Calculated properties

Compound; Symmetry; Method; ΔE_mix vs. F-43m AgInSn and F-43m AuInSn [meV/atom]
AgAuIn2Sn2; P-4m2; RPA@r2SCAN; 6.629